{"formula": "orthorhombic La3Ni2Rh2Ge4", "sg": "Immm", "xc": "r2SCAN meta-GGA", "ħω_p (intraband, unscreened) [eV]": 2.70, "minimum Drude plasma frequency over polarization directions [eV]": 2.37, "lowest plasmon energy [eV]": 14.33, "solar absorptance of an opaque sample [%]": 49, "luminous transmittance T_lum for a 10 nm thin film [%]": 29, "spectral width of the hyperbolic regime [eV]": 0.00}
{"formula": "LiNbRhIn", "sg": "F-43m", "case": "carriers: holes", "xc": "a model fitted to full electron-phonon transport (PBEsol, on bands fitted to HSE06's, with spin-orbit coupling)", "highest direction-averaged hole power factor (PF), modeled by a fit to full matrix elements [μW/(cm K²)]": 64}
{"formula": "tetragonal Pt3Ni5", "sg": "I-4m2", "xc": "DFT (PBEsol)", "density of states within about 0.2 eV of the Fermi energy [states/eV per atom]": 1.607, "spin polarization near the Fermi level [%]": -52.62, "maximum spin magnetic moment on a single atom [Bohr magnetons]": 0.729}
{"formula": "In2TeO6", "sg": "P321", "case": "interstitial In, in the growth that favours it most", "xc": "r2SCAN with HSE06 band edges", "remark": "further charges may be stable", "energy of formation for net charge +3 with the electron chemical potential at the VBM [eV]": -3.97}
{"formula": "ScTi5", "sg": "P-62m", "xc": "AM05", "remark": "doubtful: it includes the strain energy of another functional's geometry", "enthalpy of formation [eV per atom]": 0.04}
{"formula": "Ag8Te3Se", "sg": "P1", "xc": "r2SCAN+SOC", "remark": "The undoped crystal's own electrons and holes change the coefficient by 10 μV/K or more up to 10¹⁹ per cm³ at 600 K and up to 10²⁰ at 900 K, and the second set's often at heavier doping and lower temperature too. Those values, of which some even have their sign reversed, hang on the gap, and on giving electrons and holes the same relaxation time. r2SCAN usually makes a gap too narrow. HSE06 gives these bands a gap of 0.56 eV", "Seebeck coefficient along the maximum-conductivity direction at zero doping and T = 300 K [μV/K]": -456, "Seebeck coefficient along the maximum-conductivity direction at zero doping and T = 600 K [μV/K]": -254, "Seebeck coefficient along the maximum-conductivity direction at zero doping and T = 900 K [μV/K]": -193, "intrinsic S at T = 300 K along the principal axis with the second-largest σ [μV/K]": -137, "intrinsic S at T = 600 K along the principal axis with the second-largest σ [μV/K]": -76, "intrinsic S at T = 900 K along the principal axis with the second-largest σ [μV/K]": -63}
{"formula": "MgTiN2", "sg": "P2/c", "xc": "r2SCAN meta-GGA", "enthalpy of formation [eV per atom]": -1.56}
{"formula": "monoclinic ZnPdF5(1 1 -1) slab", "sg": "C2/c", "case": "Zn termination above 2 F, from the bulk band edges", "xc": "r2SCAN meta-GGA", "valence band maximum below the vacuum level [eV]": 8.10}
{"formula": "triclinic Co(C2H8N2)(C2O4)", "sg": "P-1", "xc": "r2SCAN+rVV10", "Néel transition temperature [K]": 11, "mean-field critical temperature [K]": 46, "Curie-Weiss temperature θCW [K]": -47}
{"formula": "cubic CaCu4Au", "sg": "F-43m", "xc": "r2SCAN meta-GGA", "mean Bader effective charge QB of Ca [e]": 1.36, "mean Bader effective charge QB of Cu [e]": -0.15, "mean Bader effective charge QB of Au [e]": -0.76}
{"formula": "wurtzite CdSe", "sg": "P63mc", "case": "+2% uniaxial strain along [1-100]", "lab value": "unstrained CdSe (P63mc): band gap 1.8 eV (0 K)", "xc": "HSE06 hybrid DFT", "calculated smallest valence-to-conduction band gap at the same k-point [eV]": 1.507}
{"formula": "LaCoO3", "sg": "Pnma", "xc": "r2SCAN+U", "Co quadrupolar coupling constant CQ (absolute value) [MHz]": 114, "highest-frequency Co NQR line [MHz]": 23.8}
{"formula": "orthorhombic NaV2O5", "sg": "Pmmn", "xc": "r2SCAN meta-GGA", "B0 [GPa]": 59}
{"formula": "rhombohedral Be2Zn3S3Se2", "sg": "R3m", "xc": "PET-OMat-S (machine-learned potential)", "elastic constant C44 [GPa]": 33.70, "Poisson's ratio from the Hill-averaged bulk and shear moduli": 0.270, "longitudinal sound speed in the polycrystalline material [km s⁻¹]": 5.455, "transverse elastic wave velocity in the polycrystal [km s⁻¹]": 3.064, "θD^el [K]": 379.6}
{"formula": "orthorhombic Co2PdPt2", "sg": "Cmmm", "xc": "r2SCAN meta-GGA", "shear elastic modulus [GPa]": 89, "Young modulus [GPa]": 235}
{"formula": "rhombohedral GePb6C6Sn", "sg": "R3m", "xc": "r2SCAN meta-GGA", "volume per atom [A^3/atom]": 20.2}